Simulation summary

With hybrid DFT (HSE06), we obtain for ZnV3O(PO4)3 (P21/m) a sizes of the largest moments within atomic spheres (V) of 1.59 μB.

With hybrid DFT (HSE06), we obtain for Ca3Fe4Mo6O24 (P-1) a sizes of the largest moments within atomic spheres (Fe) of 3.38 μB and a sizes of the largest moments within atomic spheres (Mo) of 0.38 μB.

With hybrid DFT (HSE06), we obtain for KAg2RhCl8 (P-1) a sizes of the largest moments within atomic spheres (Ag) of 0.35 μB and a sizes of the largest moments within atomic spheres (Cl) of 0.28 μB.

Calculations on Co6OF11 (Amm2) with hybrid DFT (HSE06) yield a sizes of the largest moments within atomic spheres (Co) of 2.86 μB and a sizes of the largest moments within atomic spheres (O) of 0.38 μB.

With hybrid DFT (HSE06), we obtain for Rb2WBr6 (C2/m) a sizes of the largest moments within atomic spheres (W) of 1.33 μB.

With hybrid DFT (HSE06), we obtain for Na3PbF6 (R3) a sizes of the largest moments within atomic spheres (Pb) of 0.19 μB and a sizes of the largest moments within atomic spheres (F) of 0.12 μB.

With hybrid DFT (HSE06), we obtain for Tl2MnBr3F (Immm) a sizes of the largest moments within atomic spheres (Mn) of 4.11 μB.

Calculations on NaBaUO4 (I4mm) with hybrid DFT (HSE06) yield a sizes of the largest moments within atomic spheres (U) of 0.83 μB.